First-principles data

Compound & Symmetry & Theory & Remark & Result \\
\hline
Cu3Ga & Fm-3m & HISS & - & conventional cell volume (Z = 4) 200.1 Å³; volume per atom 12.50 Å³ \\
magnesium metastannate (MgSnO3) & Pnma & PBE+D3 & - & unit cell volume (20 atoms) 230.5 Å³ \\
SrCa2Si2O7 & I4/mmm & DFT-r2SCAN & - & cell volume 247.0 Å³; number of formula units Z 2; volume per atom 10.29 Å³ \\
NiPd6Sn & P4/mmm & DFT-r2SCAN & - & cell volume 120.7 Å³; number of atoms in the cell 8 \\
AlGaO3 & R3c & PET-OMat-S (machine-learned potential) & - & unit cell volume (hexagonal axes, Z = 6) 281.5 Å³ \\
HgZnSeTe & Pmm2 & PET-OMAD-S (machine-learned potential) & - & unit cell volume 112.8 Å³; number of atoms in the cell 4; volume per atom 28.21 Å³ \\
ScGaAl2N4 & Cmmm & DFT (LDA) & - & cell volume V 146.6 Å³; number of formula units Z 2; volume per atom 9.165 Å³ \\
PaC & Fm-3m & DFT-PBE & - & unit cell volume 131.1 Å³; number of formula units Z 4 \\
Sr5Mn5O13 & P4/m & DFT-r2SCAN & - & volume of the unit cell 281.3 Å³; number of atoms in the cell 23 \\
SbS3 & Cmcm & HSE06+D3(BJ) & - & conventional cell volume (16 atoms) 328.2 Å³ \\
Gd2SbO2 & I4/mmm & DFT-r2SCAN & - & volume of the unit cell 202.5 Å³; number of atoms in the cell 10; volume per atom 20.25 Å³ \\
CaGa2O4 & Pna21 & DFT-r2SCAN & - & cell volume V (Z = 8) 730.2 Å³ \\
thorium tellurite (Th(TeO3)2) & P21/c & r²SCAN+rVV10 & - & volume of the conventional unit cell 568.8 Å³; number of atoms in the cell 36 \\
KMnAsO4 & Pna21 & PBE+U & - & cell volume (28 atoms) 482.4 Å³ \\
La2Ru3CoPb4 & P-4m2 & DFT-PBEsol & - & unit cell volume 226.7 Å³; number of formula units Z 1 \\
MgGa2HfO6 & R3 & DFT-PBEsol & - & unit cell volume (hexagonal axes, 30 atoms) 314.8 Å³ \\
In3Ga2AlAs6 & P3m1 & PET-MAD-S 1.6 (machine-learned potential) & - & unit-cell volume (Z = 1) 307.7 Å³ \\
manganese orthotellurate (Mn3TeO6) & R-3 & DFT-HSE06 & - & cell volume V (hexagonal axes, Z = 6) 726.0 Å³ \\
tetragonal strontium magnesium molybdate & - & DFT-r2SCAN & - & volume of the conventional unit cell 246.0 Å³; number of atoms in the cell 20 \\
Sr2Cu4AlGe3 & P-4m2 & DFT-r2SCAN & - & unit cell volume (10 atoms) 183.6 Å³ \\
SrH4O2BrCl & Cm & DFT-PBEsol & doubtful & unit cell volume 320.7 Å³; number of formula units Z 2; volume per atom 17.82 Å³ \\
V2W3C2N3 & P-6m2 & DFT-HSE06 & - & unit cell volume 95.54 Å³; number of formula units Z 1; volume per atom 9.554 Å³ \\
Sc3Ga2AlN6 & Cm & DFT-PBEsol & - & unit cell volume 244.8 Å³; number of formula units Z 2 \\
Ta2Nb9 & C2/m & DFT-PBEsol & - & volume of the unit cell (Z = 2) 385.0 Å³ \\